compound  symmetry  method  result
O3ReZn  R-3  DFT-HSE06  cell volume (hexagonal axes) 307.4 Å³; number of atoms in the cell 30
InMg2Ru  P63/mmc  PET-OMAD-S (machine-learned potential)  cell volume 151.8 Å³; number of atoms in the cell 8
orthorhombic silicon phosphide  Cmc21  rev-vdW-DF2  cell volume (Z = 24) 983.0 Å³
InLuO3  Pnma  DFT-r2SCAN  cell volume 252.0 Å³; number of atoms in the cell 20; volume per atom 12.60 Å³
L10 GaTi  P4/mmm  DFT (LDA)  cell volume 29.26 Å³; number of atoms in the cell 2
AlInN4Sc2  C2/m  DFT-PBEsol  cell volume 173.6 Å³; number of formula units Z 2
BaO8P2V  C2/m  r2SCAN+U  cell volume (24 atoms) 325.2 Å³; volume per atom 13.55 Å³
ordered PbS0.25Se0.5Te0.25  P3m1  DFT-r2SCAN  cell volume (8 atoms) 300.6 Å³
AlGaN2  R3m  PET-MAD-S 1.6 (machine-learned potential)  cell volume (hexagonal axes) 130.9 Å³; number of formula units Z 3; volume per atom 10.91 Å³
CuFO2  C2221  SCAN+rVV10  cell volume (Z = 4) 161.4 Å³; volume per atom 10.09 Å³
Ti3NbCu2  P4/mmm  WC  cell volume 89.53 Å³; number of atoms in the cell 6
zinc silicon nitride (ZnSiN2)  P-6m2  DFT (LDA)  cell volume 45.59 Å³; number of atoms in the cell 4
Cs2Mg3P4Sn  Cm  HSEsol  cell volume (Z = 2) 543.4 Å³
Au2Br3ILi6  C2  DFT-r2SCAN  cell volume 511.9 Å³; number of formula units Z 2
GaIn6P2Sb5  R3m  PET-OMat-S (machine-learned potential)  cell volume (hexagonal axes, Z = 3) 1376 Å³; volume per atom 32.77 Å³
Au2CdS4Sn  I-42m  DFT (LDA)  cell volume (Z = 2) 367.4 Å³; volume per atom 22.97 Å³
ordered RbBr0.2Cl0.8  C2/m  r2SCAN+rVV10  cell volume 720.8 Å³; number of atoms in the cell 20
Ti4CSb2P  P-3m1  PET-OMat-S (machine-learned potential)  cell volume (Z = 1) 131.9 Å³; volume per atom 16.49 Å³
Ba2(SO4)2·H2O  P21/m  DFT-r2SCAN  cell volume 411.6 Å³; number of atoms in the cell 30
hcp Ag  P63/mmc  SCAN+rVV10  cell volume 33.78 Å³; number of atoms in the cell 2
CoTc3Zr2  R-3m  DFT-r2SCAN  cell volume (hexagonal axes) 293.4 Å³; number of formula units Z 3
AlMn3Ti2  Cmcm  DFT-r2SCAN  cell volume 355.0 Å³; number of formula units Z 4
Ba2GaPrSe5  Cmc21  r2SCAN+rVV10  cell volume (36 atoms) 1081 Å³
WSiC2  P63mc  DFT-PBEsol  cell volume 92.42 Å³; number of formula units Z 2
Zr2Pt2Se5Te3  Pm  rev-vdW-DF2  cell volume 295.5 Å³; number of atoms in the cell 12
HfSiTa  Fmmm  PET-OMAD-S (machine-learned potential)  cell volume (24 atoms) 404.7 Å³
C22H4O2F8  P-1  HSE06+D3  cell volume (36 atoms) 395.3 Å³
CaK2Te2  Ibam  DFT-r2SCAN  cell volume 863.9 Å³; number of formula units Z 4; volume per atom 43.19 Å³
ordered CaGa1.5Al0.5  Cm  DFT-r2SCAN  cell volume (12 atoms) 255.4 Å³
In2O8TaV  Amm2  DFT-PBEsol  cell volume 339.9 Å³; number of formula units Z 2
AcK2LaSe4  P2/m  SCAN+rVV10  cell volume (8 atoms) 262.6 Å³
Rh6Cu3SnSi2  Immm  PET-OMat-S (machine-learned potential)  cell volume 324.2 Å³; number of formula units Z 2